1. GaS2 in Cc, no. 9: r2SCAN+rVV10 volume of the unit cell (24 atoms) 534.5 Å³
2. AlAsBiIn in R3m, no. 160: PBE cell volume (hexagonal axes) 375.9 Å³, number of formula units Z 3
3. LiMn5N4 in P-42m, no. 111: r2SCAN unit cell volume (Z = 1) 118.4 Å³
4. NbNiS2 in P21/c, no. 14: r2SCAN+rVV10 volume of the unit cell 277.9 Å³, number of atoms in the cell 16
5. Be2BAsSeS in P3m1: r2SCAN unit cell volume 90.60 Å³, number of atoms in the cell 6
6. Pt2Se5TeZr in Cm, no. 8: rVV10 volume of the unit cell (18 atoms) 450.6 Å³
7. S2Sc4Si in C2/m, no. 12: r2SCAN unit cell volume (14 atoms) 283.1 Å³
8. Ru3CN2 in Amm2: vdW-DF2 cell volume V (Z = 2) 144.3 Å³
9. CeGe3Rh in I4mm, no. 107: r2SCAN unit cell volume (Z = 2) 195.0 Å³, volume per atom 19.50 Å³
10. As4CaCsNi4 in P4/mmm, no. 123: r2SCAN conventional cell volume 197.2 Å³, number of atoms in the cell 10
11. Mo2N in P-31m, no. 162: LDA unit cell volume (Z = 3) 106.2 Å³
12. LiNSeTh in R-3m, no. 166: optB88-vdW unit cell volume (hexagonal axes) 460.6 Å³, number of formula units Z 6
13. NbSn8Ta3 in P422, no. 89: r2SCAN+rVV10 unit cell volume 265.0 Å³, number of formula units Z 1
14. Chevrel-phase LiMo6Se8 in R-3: PBEsol volume of the unit cell (hexagonal axes) 883.3 Å³, number of formula units Z 3
15. Al2Ba6O9 in I4/m, no. 87: r2SCAN conventional cell volume 600.4 Å³, number of atoms in the cell 34
16. CoCuPt2 in P4/mmm, no. 123: PET-OMat-S (machine-learned potential) volume of the unit cell (Z = 1) 54.62 Å³